DFT results

According to HSE06, PtPd<sub>2</sub>CoTe<sub>6</sub> [R-3] has a volume of the unit cell (hexagonal axes, 30 atoms) of 685.8 Å³.